Sr5MgSn2O (Cm) | r2SCAN | volume of the unit cell (18 atoms) 547.6 Å³ | volume per atom 30.42 Å³
PdCo2NiO4 (P2/m) | PBE | volume of the unit cell (Z = 1) 81.06 Å³ | volume per atom 10.13 Å³
TaPd<sub>12</sub>Zn<sub>3</sub> (P4/mmm) | r2SCAN | volume of the unit cell 235.5 Å³ | number of formula units Z 1
KSc<sub>8</sub>B<sub>12</sub> (Pmma) | PBEsol | volume of the unit cell (Z = 2) 597.2 Å³
HfTaAl (P63/mmc) | MACE-MPA-0 (machine-learned potential) | volume of the unit cell 108.8 Å³ | number of atoms in the cell 6
BaCa<sub>2</sub>S<sub>3</sub> (Immm) | HSEsol | volume of the unit cell (12 atoms) 308.9 Å³
VAu<sub>3</sub> (P4/nmm) | PBEsol | volume of the unit cell 128.8 Å³ | number of formula units Z 2 | volume per atom 16.10 Å³
RuNiAu<sub>5</sub>Al (Pmm2) | SG4 | volume of the unit cell 122.6 Å³ | number of atoms in the cell 8